Computed values

At the r²SCAN level, CaRh₃B₂ in P6/mmm shows a vibrational entropy at 50 K of 8.4 J/(mol K), a vibrational entropy at 100 K of 39.0 J/(mol K), a vibrational entropy at 200 K of 99.0 J/(mol K), a vibrational entropy at 298 K of 145.8 J/(mol K), a vibrational entropy at 600 K of 241.2 J/(mol K) and a vibrational entropy at 1000 K of 315.0 J/(mol K).